Computed values

Formula	Symmetry	Theory	Result
Ni$_{3}$Al$_{2}$B$_{2}$	Cmmm	r²SCAN	EFG tensor eigenvalue V$_{zz}$ for Al 0.24 ×10²¹ V/m²; η$_{Q}$(Al) 0.89; abs(C$_{Q}$) for Al 0.848 MHz; highest-frequency Al NQR line 0.228 MHz; EFG tensor eigenvalue V$_{zz}$ for B -0.92 ×10²¹ V/m²; η$_{Q}$(B) 0.49
Ca$_{2}$YNbO$_{6}$	P2$_{1}$/c	r²SCAN	EFG tensor eigenvalue V$_{zz}$ for Nb -2.64 ×10²¹ V/m²; η$_{Q}$(Nb) 0.90; abs(C$_{Q}$) for Nb 20.4 MHz; highest-frequency Nb NQR line 3.17 MHz
BaYAgSe$_{3}$	P2$_{1}$/m	r²SCAN+rVV10	EFG tensor eigenvalue V$_{zz}$ for Ag 2.05 ×10²¹ V/m²; η$_{Q}$(Ag) 0.10; EFG tensor eigenvalue V$_{zz}$ for Ba 2.83 ×10²¹ V/m²; η$_{Q}$(Ba) 0.16; abs(C$_{Q}$) for Ba 16.2 MHz; highest-frequency Ba NQR line 8.11 MHz
K$_{3}$PO$_{4}$·7H$_{2}$O	P2$_{1}$	r²SCAN	EFG tensor eigenvalue V$_{zz}$ for P 0.66 ×10²¹ V/m²; η$_{Q}$(P) 0.41
Mg$_{2}$In$_{8}$Sn	P4/mmm	r²SCAN	EFG tensor eigenvalue V$_{zz}$ for Mg 0.01 ×10²¹ V/m²; EFG tensor eigenvalue V$_{zz}$ for Sn 3.50 ×10²¹ V/m²; η$_{Q}$(Sn) 0.00
Y$_{5}$Sb$_{4}$Se	Immm	r²SCAN+rVV10	EFG tensor eigenvalue V$_{zz}$ for Se -2.15 ×10²¹ V/m²; η$_{Q}$(Se) 0.88
LiTlCoF6	P42nm	r²SCAN+U	EFG tensor eigenvalue V$_{zz}$ for Li -0.033 ×10²¹ V/m²; η$_{Q}$(Li) 0.16; abs(C$_{Q}$) for Li 0.032 MHz; highest-frequency Li NQR line 0.016 MHz; EFG tensor eigenvalue V$_{zz}$ for Tl 11.9 ×10²¹ V/m²; η$_{Q}$(Tl) 0.50
Sr3Cu2Ga9	Immm	r²SCAN	EFG tensor eigenvalue V$_{zz}$ for Cu -1.12 ×10²¹ V/m²; η$_{Q}$(Cu) 0.36; abs(C$_{Q}$) for Cu 5.97 MHz; highest-frequency Cu NQR line 3.05 MHz
AgAuBi	P4/nmm	r²SCAN	EFG tensor eigenvalue V$_{zz}$ for Ag 0.10 ×10²¹ V/m²; η$_{Q}$(Ag) 0.00; EFG tensor eigenvalue V$_{zz}$ for Bi -4.35 ×10²¹ V/m²; η$_{Q}$(Bi) 0.00; abs(C$_{Q}$) for Bi 44.4 MHz; highest-frequency Bi NQR line 7.39 MHz
Sc2FePdC	P4/mmm	r²SCAN	EFG tensor eigenvalue V$_{zz}$ for Sc -7.98 ×10²¹ V/m²; η$_{Q}$(Sc) 0.18; abs(C$_{Q}$) for Sc 42.4 MHz; highest-frequency Sc NQR line 9.06 MHz; EFG tensor eigenvalue V$_{zz}$ for Fe -11.4 ×10²¹ V/m²; η$_{Q}$(Fe) 0.00
CaCu5In	I-4m2	r²SCAN	EFG tensor eigenvalue V$_{zz}$ for Ca -1.31 ×10²¹ V/m²; η$_{Q}$(Ca) 0.00; abs(C$_{Q}$) for Ca 1.30 MHz; highest-frequency Ca NQR line 0.278 MHz; EFG tensor eigenvalue V$_{zz}$ for In -3.14 ×10²¹ V/m²; η$_{Q}$(In) 0.00
cubic SrHfO3	Pm-3m	r²SCAN	EFG tensor eigenvalue V$_{zz}$ for Sr 0.00 ×10²¹ V/m²; EFG tensor eigenvalue V$_{zz}$ for Hf 0.00 ×10²¹ V/m²; EFG tensor eigenvalue V$_{zz}$ for O -1.51 ×10²¹ V/m²; η$_{Q}$(O) 0.00; abs(C$_{Q}$) for O 0.933 MHz; highest-frequency O NQR line 0.280 MHz